According to DFT (r2SCAN), Co2Ag3Al3 (space group Cm) (remark: another spin order may be lower) has a total magnetic moment per formula unit of 2.66 μB.